Calculated properties

HSE06 + SOC run on orthorhombic SrSnS3 in Pnma, orthorhombic finished: undoped Seebeck coefficient (900 K) = -202 μV/K
HSE06 + SOC run on tetragonal MgCd3Te4 in I-42m, tetragonal finished: undoped Seebeck coefficient (900 K) = -617 μV/K
r2SCAN + SOC run on BiS2 in C2/m (remark: The undoped crystal's own electrons and holes change the coefficient by 10 μV/K or more up to 10¹⁸ per cm³ at 900 K, and the second set's often at heavier doping and lower temperature too. Those values hang on the gap, and on giving electrons and holes the same relaxation time. r2SCAN usually makes a gap too narrow. HSE06 gives these bands a gap of 1.23 eV) finished: undoped Seebeck coefficient (best conducting, 600 K) = -151 μV/K, undoped Seebeck coefficient (best conducting, 900 K) = -62 μV/K, undoped Seebeck coefficient (second, 600 K) = 452 μV/K, undoped Seebeck coefficient (second, 900 K) = 333 μV/K, undoped Seebeck coefficient (third, 600 K) = 328 μV/K, undoped Seebeck coefficient (third, 900 K) = 196 μV/K
r2SCAN + SOC run on monoclinic GeSiSe3 in C2/m, monoclinic (remark: The undoped crystal's own electrons and holes change the coefficient by 10 μV/K or more up to 10¹⁸ per cm³ at 900 K, and the second set's often at heavier doping and lower temperature too. Those values hang on the gap, and on giving electrons and holes the same relaxation time. r2SCAN usually makes a gap too narrow. HSE06 gives these bands a gap of 1.55 eV) finished: undoped Seebeck coefficient (600 K) = -401 μV/K, undoped Seebeck coefficient (900 K) = -286 μV/K
r2SCAN + SOC run on monoclinic BiInS2 in C2/m, monoclinic (remark: The undoped crystal's own electrons and holes change the coefficient by 10 μV/K or more up to 10²⁰ per cm³ at 300 K, up to 10²⁰ at 600 K and up to 10²⁰ at 900 K, and the second set's often at heavier doping and lower temperature too. Those values hang on the overlap, and on giving electrons and holes the same relaxation time. r2SCAN can close a real gap. HSE06 gives these bands no gap) finished: undoped Seebeck coefficient (300 K) = 15 μV/K, undoped Seebeck coefficient (600 K) = 20 μV/K, undoped Seebeck coefficient (900 K) = 13 μV/K
r2SCAN + SOC run on La3SbN2 in Pmmn (remark: The undoped crystal's own electrons and holes change the coefficient by 10 μV/K or more up to 10¹⁸ per cm³ at 300 K, up to 10¹⁹ at 600 K and up to 10²⁰ at 900 K, and the second set's often at heavier doping and lower temperature too. Those values hang on the gap, and on giving electrons and holes the same relaxation time. r2SCAN usually makes a gap too narrow. HSE06 gives these bands a gap of 0.25 eV) finished: undoped Seebeck coefficient (300 K) = -38 μV/K, undoped Seebeck coefficient (600 K) = 12 μV/K, undoped Seebeck coefficient (900 K) = 24 μV/K
HSE06 + SOC run on tetragonal SrCa2SbN in P4/mmm, tetragonal finished: undoped Seebeck coefficient (a, 900 K) = -14 μV/K, undoped Seebeck coefficient (c, 600 K) = -158 μV/K, undoped Seebeck coefficient (c, 900 K) = -124 μV/K
HSE06 + SOC run on Y2GeTaN5 in Cmc21 finished: undoped Seebeck coefficient (a, 600 K) = -664 μV/K, undoped Seebeck coefficient (a, 900 K) = -500 μV/K
HSE06 + SOC run on orthorhombic BaSrMgAs2 in Cmc21, orthorhombic finished: undoped Seebeck coefficient (900 K) = -330 μV/K
HSE06 + SOC run on monoclinic PdSb2S4 in P21/c, monoclinic finished: undoped Seebeck coefficient (best conducting, 900 K) = 230 μV/K, undoped Seebeck coefficient (second, 900 K) = 344 μV/K, undoped Seebeck coefficient (third, 900 K) = -371 μV/K
HSE06 + SOC run on Ca2AuN in Cmcm finished: undoped Seebeck coefficient (600 K) = 22 μV/K
r2SCAN + SOC run on monoclinic Y4N2Te2S in C2/m, monoclinic (remark: The undoped crystal's own electrons and holes change the coefficient by 10 μV/K or more up to 10¹⁸ per cm³ at 900 K, and the second set's often at heavier doping and lower temperature too. Those values hang on the gap, and on giving electrons and holes the same relaxation time. r2SCAN usually makes a gap too narrow. HSE06 gives these bands a gap of 1.51 eV) finished: undoped Seebeck coefficient (600 K) = 205 μV/K, undoped Seebeck coefficient (900 K) = 75 μV/K
HSE06 + SOC run on ScNbNi2Sn2 in R3m finished: undoped Seebeck coefficient (a, 300 K) = -169 μV/K, undoped Seebeck coefficient (a, 600 K) = -116 μV/K, undoped Seebeck coefficient (a, 900 K) = -94 μV/K, undoped Seebeck coefficient (c, 300 K) = -1113 μV/K, undoped Seebeck coefficient (c, 600 K) = -615 μV/K, undoped Seebeck coefficient (c, 900 K) = -425 μV/K
r2SCAN + SOC run on GaSb-I (remark: The undoped crystal's own electrons and holes change the coefficient by 10 μV/K or more up to 10¹⁸ per cm³ at 600 K and up to 10¹⁹ at 900 K, and the second set's often at heavier doping and lower temperature too. Those values, of which some even have their sign reversed, hang on the gap, and on giving electrons and holes the same relaxation time. r2SCAN usually makes a gap too narrow. HSE06 gives these bands a gap of 0.66 eV) finished: undoped Seebeck coefficient (300 K) = -399 μV/K, undoped Seebeck coefficient (600 K) = -248 μV/K, undoped Seebeck coefficient (900 K) = -203 μV/K
HSE06 + SOC run on tetragonal TlS in I4/mcm, tetragonal finished: undoped Seebeck coefficient (a, 600 K) = -29 μV/K, undoped Seebeck coefficient (a, 900 K) = -18 μV/K, undoped Seebeck coefficient (c, 600 K) = -664 μV/K, undoped Seebeck coefficient (c, 900 K) = -475 μV/K
HSE06 + SOC run on rhombohedral Au3SbS3 in R3c, rhombohedral finished: undoped Seebeck coefficient (900 K) = -605 μV/K
HSE06 + SOC run on rhombohedral Sb2TeS2 in R3m, rhombohedral finished: undoped Seebeck coefficient (900 K) = 59 μV/K
r2SCAN + SOC run on tetragonal Ag2MgSnSe4 in I-4, tetragonal (remark: The undoped crystal's own electrons and holes change the coefficient by 10 μV/K or more up to 10¹⁹ per cm³ at 900 K, and the second set's often at heavier doping and lower temperature too. Those values hang on the gap, and on giving electrons and holes the same relaxation time. r2SCAN usually makes a gap too narrow. HSE06 gives these bands a gap of 1.27 eV) finished: undoped Seebeck coefficient (a, 600 K) = -483 μV/K, undoped Seebeck coefficient (a, 900 K) = -332 μV/K, undoped Seebeck coefficient (c, 600 K) = -441 μV/K, undoped Seebeck coefficient (c, 900 K) = -312 μV/K
r2SCAN + SOC run on Rh2O3(II) (remark: The undoped crystal's own electrons and holes change the coefficient by 10 μV/K or more up to 10¹⁸ per cm³ at 600 K and up to 10¹⁹ at 900 K, and the second set's often at heavier doping and lower temperature too. Those values, of which some even have their sign reversed, hang on the gap, and on giving electrons and holes the same relaxation time. r2SCAN usually makes a gap too narrow. HSE06 gives these bands a gap of 2.53 eV) finished: undoped Seebeck coefficient (600 K) = -452 μV/K, undoped Seebeck coefficient (900 K) = -348 μV/K
r2SCAN + SOC run on orthorhombic SrCaZnSb2 in Cmc21, orthorhombic (remark: The undoped crystal's own electrons and holes change the coefficient by 10 μV/K or more up to 10¹⁹ per cm³ at 600 K and up to 10¹⁹ at 900 K, and the second set's often at heavier doping and lower temperature too. Those values, of which some even have their sign reversed, hang on the gap, and on giving electrons and holes the same relaxation time. r2SCAN usually makes a gap too narrow. HSE06 gives these bands a gap of 0.42 eV) finished: undoped Seebeck coefficient (c, 300 K) = 369 μV/K, undoped Seebeck coefficient (c, 600 K) = 202 μV/K, undoped Seebeck coefficient (c, 900 K) = 147 μV/K
r2SCAN + SOC run on tetragonal Ge5Te4Se in I4/mmm, tetragonal (remark: The undoped crystal's own electrons and holes change the coefficient by 10 μV/K or more up to 10¹⁸ per cm³ at 300 K, up to 10¹⁹ at 600 K and up to 10²⁰ at 900 K, and the second set's often at heavier doping and lower temperature too. Those values hang on the gap, and on giving electrons and holes the same relaxation time. r2SCAN usually makes a gap too narrow. HSE06 gives these bands a gap of 0.25 eV) finished: undoped Seebeck coefficient (a, 600 K) = 123 μV/K, undoped Seebeck coefficient (a, 900 K) = 98 μV/K
HSE06 + SOC run on tetragonal Ba4BiAsO in I4mm, tetragonal finished: undoped Seebeck coefficient (a, 900 K) = -21 μV/K, undoped Seebeck coefficient (c, 600 K) = -302 μV/K, undoped Seebeck coefficient (c, 900 K) = -250 μV/K
r2SCAN + SOC run on rhombohedral CoAuSe2 in R-3m, rhombohedral (remark: The undoped crystal's own electrons and holes change the coefficient by 10 μV/K or more up to 10²⁰ per cm³ at 300 K, up to 10²⁰ at 600 K and up to 10²¹ at 900 K, and the second set's often at heavier doping and lower temperature too. Those values, of which some even have their sign reversed, hang on the overlap, and on giving electrons and holes the same relaxation time. r2SCAN can close a real gap. HSE06 gives these bands a gap of 0.36 eV) finished: undoped Seebeck coefficient (300 K) = -67 μV/K, undoped Seebeck coefficient (600 K) = -87 μV/K, undoped Seebeck coefficient (900 K) = -95 μV/K
r2SCAN + SOC run on orthorhombic SnO in Cmce, orthorhombic finished: undoped Seebeck coefficient (a, 900 K) = -790 μV/K, undoped Seebeck coefficient (b, 900 K) = -943 μV/K, undoped Seebeck coefficient (c, 900 K) = 187 μV/K
r2SCAN + SOC run on monoclinic K2Cu2ThS4 in C2/m, monoclinic (remark: The undoped crystal's own electrons and holes change the coefficient by 10 μV/K or more up to 10¹⁸ per cm³ at 900 K, and the second set's often at heavier doping and lower temperature too. Those values hang on the gap, and on giving electrons and holes the same relaxation time. r2SCAN usually makes a gap too narrow. HSE06 gives these bands a gap of 1.95 eV) finished: undoped Seebeck coefficient (best conducting, 600 K) = 207 μV/K, undoped Seebeck coefficient (best conducting, 900 K) = 122 μV/K, undoped Seebeck coefficient (second, 600 K) = -1175 μV/K, undoped Seebeck coefficient (second, 900 K) = -832 μV/K, undoped Seebeck coefficient (third, 600 K) = 781 μV/K, undoped Seebeck coefficient (third, 900 K) = 585 μV/K
r2SCAN + SOC run on hexagonal NaBaBi in P-62m, hexagonal (remark: The undoped crystal's own electrons and holes change the coefficient by 10 μV/K or more up to 10¹⁸ per cm³ at 600 K and up to 10¹⁹ at 900 K, and the second set's often at heavier doping and lower temperature too. Those values, of which some even have their sign reversed, hang on the gap, and on giving electrons and holes the same relaxation time. r2SCAN usually makes a gap too narrow. HSE06 gives these bands a gap of 0.47 eV) finished: undoped Seebeck coefficient (300 K) = -409 μV/K, undoped Seebeck coefficient (600 K) = -262 μV/K, undoped Seebeck coefficient (900 K) = -212 μV/K
HSE06 + SOC run on hexagonal LaZnSn in P63/mmc, hexagonal finished: undoped Seebeck coefficient (300 K) = -17 μV/K, undoped Seebeck coefficient (600 K) = -30 μV/K, undoped Seebeck coefficient (900 K) = -37 μV/K
r2SCAN + SOC run on B1 ErAs (remark: The undoped crystal's own electrons and holes change the coefficient by 10 μV/K or more up to 10²⁰ per cm³ at 300 K, up to 10²¹ at 600 K and up to 10²¹ at 900 K, and the second set's often at heavier doping and lower temperature too. Those values, of which some even have their sign reversed, hang on the overlap, and on giving electrons and holes the same relaxation time. r2SCAN can close a real gap. In the DFT code and without spin-orbit coupling, HSE06 gives these bands no gap) finished: undoped Seebeck coefficient (300 K) = -7 μV/K, undoped Seebeck coefficient (600 K) = -14 μV/K, undoped Seebeck coefficient (900 K) = -19 μV/K
r2SCAN + SOC run on monoclinic RhSnS in P21/c, monoclinic (remark: The undoped crystal's own electrons and holes change the coefficient by 10 μV/K or more up to 10¹⁸ per cm³ at 300 K, up to 10¹⁹ at 600 K and up to 10²⁰ at 900 K, and the second set's often at heavier doping and lower temperature too. Those values hang on the gap, and on giving electrons and holes the same relaxation time. r2SCAN usually makes a gap too narrow. HSE06 gives these bands a gap of 0.53 eV) finished: undoped Seebeck coefficient (third, 300 K) = 308 μV/K, undoped Seebeck coefficient (third, 600 K) = 150 μV/K, undoped Seebeck coefficient (third, 900 K) = 96 μV/K
r2SCAN + SOC run on triclinic Ru3Al2Si3 in P-1, triclinic (remark: The undoped crystal's own electrons and holes change the coefficient by 10 μV/K or more up to 10¹⁸ per cm³ at 300 K, up to 10¹⁹ at 600 K and up to 10²⁰ at 900 K, and the second set's often at heavier doping and lower temperature too. Those values hang on the gap, and on giving electrons and holes the same relaxation time. HSE06 gives these bands a gap of 0.60 eV) finished: undoped Seebeck coefficient (300 K) = 173 μV/K, undoped Seebeck coefficient (600 K) = 162 μV/K, undoped Seebeck coefficient (900 K) = 160 μV/K
r2SCAN + SOC run on monoclinic NbO2 in P21/c, monoclinic (remark: The undoped crystal's own electrons and holes change the coefficient by 10 μV/K or more up to 10¹⁹ per cm³ at 600 K and up to 10²⁰ at 900 K, and the second set's often at heavier doping and lower temperature too. Those values, of which some even have their sign reversed, hang on the gap, and on giving electrons and holes the same relaxation time. r2SCAN usually makes a gap too narrow. HSE06 gives these bands a gap of 1.16 eV) finished: undoped Seebeck coefficient (best conducting, 300 K) = -694 μV/K, undoped Seebeck coefficient (best conducting, 600 K) = -418 μV/K, undoped Seebeck coefficient (best conducting, 900 K) = -319 μV/K, undoped Seebeck coefficient (second, 300 K) = -577 μV/K, undoped Seebeck coefficient (second, 600 K) = -385 μV/K, undoped Seebeck coefficient (second, 900 K) = -308 μV/K
r2SCAN + SOC run on tetragonal Mg2AuGaSe4 in I-42m, tetragonal (remark: The undoped crystal's own electrons and holes change the coefficient by 10 μV/K or more up to 10¹⁸ per cm³ at 900 K, and the second set's often at heavier doping and lower temperature too. Those values hang on the gap, and on giving electrons and holes the same relaxation time. r2SCAN usually makes a gap too narrow. HSE06 gives these bands a gap of 1.85 eV) finished: undoped Seebeck coefficient (a, 900 K) = -619 μV/K, undoped Seebeck coefficient (c, 900 K) = -665 μV/K